{"formula": "triclinic Ba₃Nb₂O₂(PO₄)₄", "sg": "P1̄", "case": "F dopant on an O site, site 2i at 0.23 0.57 0.6", "xc": "r2SCAN with HSE06 band edges", "emission bandwidth at room temperature for hole capture by a center of charge 0 [eV]": 0.79}
{"formula": "rhombohedral BaYTe₂", "sg": "R3m", "xc": "r2SCAN+rVV10", "E_F-referenced center of mass of the occupied Te 5p partial DOS [eV]": -3.84}
{"formula": "R-3m RbYS2(11-20) on Ia-3 Gd2O3(110)", "xc": "r2SCAN+rVV10 with HSE06 band edges", "remark": "4f levels left out", "valence band discontinuity ΔE_v (positive if higher in RbYS₂) [eV]": 1.07, "conduction band discontinuity ΔE_c (positive if higher in RbYS₂) [eV]": -1.11}
{"formula": "trigonal NiAuPb₂", "sg": "P3̄m1", "xc": "PET-MAD-S 1.6 (machine-learned potential)", "lowest zone-centre optic mode frequency (negative when imaginary) [1/cm]": 69.25}
{"formula": "tetragonal SrHfO₃", "xc": "DD-RSH-CAM", "theoretical energy gap [eV]": 6.82, "lab value": "SrHfO3 (cubic perovskite, Pm-3m): band gap = 6.1 eV"}
{"formula": "triclinic Sr₃Ge₂O₇", "sg": "P1̄", "xc": "r2SCAN+rVV10", "E_form [eV atom⁻¹]": -2.62}
{"formula": "Ba4Zn3Bi8", "sg": "P-4m2", "xc": "r2SCAN+rVV10", "shortest Zn–Bi bond length [Å]": 2.72, "NN Bi–Bi separation [Å]": 3.28, "shortest Ba–Bi bond length [Å]": 3.54}
{"formula": "tetragonal NaMgSbO₄", "sg": "I4̄", "case": "at 20 GPa", "xc": "DFT-HSE06", "theoretical lowest direct band-gap energy E_dir [eV]": 3.784}
{"formula": "orthorhombic RbGaSnTe₃", "sg": "Cmcm", "xc": "r2SCAN+rVV10", "CIELAB lightness L*": 65, "color coordinate a*": 2, "CIELAB yellow-blue coordinate b*": -2, "C*": 3}
{"formula": "orthorhombic Lu₂ZnSi₂", "sg": "Immm", "xc": "DFT-HSE06", "remark": "doubtful: it includes the strain energy of another functional's geometry", "E_form [eV atom⁻¹]": -0.64}
{"formula": "hexagonal Zr₂CrAl₃", "sg": "P6₃/mmc", "xc": "DFT-r2SCAN", "interband contribution to ε_2 at 3 eV": 17, "interband contribution to ε_2 at 5 eV": 8.3}
{"formula": "tetragonal GdBi₂O₄At", "sg": "P4/mmm", "xc": "DFT-r2SCAN", "energy separation to the next valence band of the same spin [eV]": 0.00}
{"formula": "tetragonal Zr₂Ag", "sg": "I4/mmm", "xc": "DFT-r2SCAN", "remark": "without LO-TO splitting", "highest Γ-point phonon frequency [1/cm]": 204}
{"formula": "Sr2YCoO5", "sg": "C2/m", "xc": "r2SCAN+U", "crystallographic density D_x [g/cc]": 5.68, "E_hull (compound itself excluded from the hull) [meV/atom]": 27}
{"formula": "tetragonal LaScPt₂Zn", "sg": "I4̄m2", "xc": "DFT-r2SCAN", "ε′(633 nm)": -2.4, "imaginary relative permittivity (2nk) at 633 nm": 13}
{"formula": "orthorhombic Ba₂MnS₃", "sg": "Pnma", "case": "at 300 K", "xc": "r2SCAN+rVV10", "lattice thermal conductivity [W/(m K)]": 2.5, "isotopically pure lattice thermal conductivity [W/(m K)]": 2.5, "phonon thermal conductivity for a grain size of 100 nm [W/(m K)]": 1.7, "lattice thermal diffusivity (D_lat) [mm²/s]": 1.7, "ρc_v [MJ/(m³ K)]": 1.45, "specific-heat-weighted anharmonic phonon linewidth in percent of frequency": 1.5}
{"formula": "Sc2Zr2BiSb", "sg": "I4mm", "xc": "DFT-r2SCAN", "interband contribution to ε_2 at 3 eV": 14, "interband contribution to ε_2 at 5 eV": 11}
{"formula": "tetragonal Cd₂SnSiAs₄", "sg": "I4̄2m", "xc": "PET-MAD-S 1.6 (machine-learned potential)", "E_form [eV atom⁻¹]": -0.16}
{"formula": "Ca3SiO", "sg": "Imma", "xc": "DFT-r2SCAN", "principal component of the electric field gradient at the silicon site [×10²¹ V/m²]": -0.139, "asymmetry parameter η of the Si EFG tensor": 0.85, "principal component of the electric field gradient at the oxygen site [×10²¹ V/m²]": 0.049, "asymmetry parameter η of the O EFG tensor": 0.31, "O quadrupolar coupling constant C_Q (absolute value) [MHz]": 0.030, "highest NQR transition frequency for O [MHz]": 0.009}
{"formula": "orthorhombic FeCrTe₅", "sg": "Cmcm", "xc": "r2SCAN+rVV10", "E_form [eV atom⁻¹]": 0.06}
{"formula": "(0001) rhombohedral TiW₃ surface", "sg": "R3̄m", "case": "5.5 Å film", "xc": "v2-sregTM", "E_vac − E_F [eV]": 4.04}
{"formula": "ScMg5Rh6", "sg": "Cmmm", "xc": "DFT-r2SCAN", "interband contribution to ε_2 at 0.5 eV": 52, "interband contribution to ε_2 at 0.75 eV": 33, "interband contribution to ε_2 at 1 eV": 19, "interband contribution to ε_2 at 1.25 eV": 11, "interband contribution to ε_2 at 1.5 eV": 9.1, "interband contribution to ε_2 at 2 eV": 14}
{"formula": "CaY2Zr3N6", "sg": "C2/m", "xc": "DFT-r2SCAN", "Ca 3d projected DOS at the Fermi level (states/eV per Ca atom)": 0.13, "Y 4d projected DOS at the Fermi level (states/eV per Y atom)": 0.29, "Zr 4d projected DOS at the Fermi level (states/eV per Zr atom)": 0.38, "N 2p projected DOS at the Fermi level (states/eV per N atom)": 0.071}
{"formula": "monoclinic SrCm₂F₈", "sg": "C2/m", "xc": "DFT-r2SCAN", "energy above the ground-state hull [meV/atom]": 47, "cohesive energy E_c [eV atom⁻¹]": 5.70, "crystallographic density D_x [g/cc]": 7.72, "total magnetization [μB per formula unit]": 0.00, "energy of formation including the spin-orbit interaction [eV atom⁻¹]": -4.195}
{"formula": "monoclinic Mg₂TaN₃", "sg": "C2/m", "xc": "DFT-r2SCAN", "dE_g/dP [meV/GPa]": -6.8, "theoretical volume deformation potential of the band gap a_V [eV]": 1.35, "theoretical a_V (lowest direct gap) [eV]": 0.60, "bulk modulus under hydrostatic loading [GPa]": 199}
{"formula": "tetragonal Zr₆Pb₂O", "sg": "P4/mnc", "xc": "DFT-r2SCAN", "ε′(633 nm)": 0.38, "imaginary relative permittivity (2nk) at 633 nm": 16}
{"formula": "RbKAuAs", "sg": "Ama2", "xc": "PET-OMat-S+D3(BJ) (machine-learned potential)", "remark": "without LO-TO splitting", "highest Γ-point phonon frequency [1/cm]": 208}
{"formula": "tetragonal AuCoPd₂As₂", "sg": "P4̄m2", "xc": "DFT-PBEsol", "remark": "without LO-TO splitting", "highest Γ-point phonon frequency [1/cm]": 235}
{"formula": "tetragonal Hf₃Fe₂Ru", "sg": "P4/mmm", "xc": "DFT-r2SCAN", "Hf 5d projected DOS at the Fermi level (states/eV per Hf atom)": 0.16, "Fe 3d projected DOS at the Fermi level (states/eV per Fe atom)": 0.23, "Ru 4d projected DOS at the Fermi level (states/eV per Ru atom)": 0.069}
{"formula": "tetragonal Mg₂PbZnSe₄", "sg": "I4̄2m", "xc": "mBEEF", "theoretical energy gap [eV]": 1.93}
{"formula": "YGa₆ contact to GaN(0001̄)", "xc": "DFT-r2SCAN", "interface energy [J/m^2]": 0.63}
{"formula": "tetragonal RbAgO", "sg": "I4/mmm", "xc": "DFT-r2SCAN", "√⟨u²⟩ per Cartesian component for Rb at 298 K [Å]": 0.140, "√⟨u²⟩ per Cartesian component for Ag at 298 K [Å]": 0.131, "√⟨u²⟩ per Cartesian component for O at 298 K [Å]": 0.135}